Computed values

When Cu1 H3 Sr1 in Cmc2$_{1}$ (P = 10 GPa) is calculated with HISS, the theoretical smallest direct gap is 2.828 eV.